DFT results

## Sr2CeMgS5 (space group Cmc21)
r²SCAN results
ΔHf: -2.11 eV/atom